Y3Ru2Si3 in Cmcm, No. 63 / DFT (r2SCAN) / Y 4d partial density of states at the Fermi level per eV per Y atom 0.42 / Ru 4d partial density of states at the Fermi level per eV per Ru atom 0.44 / Si 3p partial density of states at the Fermi level per eV per Si atom 0.18
HfPd5Si in P4/mmm, No. 123 / DFT (r2SCAN) / Hf 5d partial density of states at the Fermi level per eV per Hf atom 0.13 / Pd 4d partial density of states at the Fermi level per eV per Pd atom 0.10 / Si 3p partial density of states at the Fermi level per eV per Si atom 0.36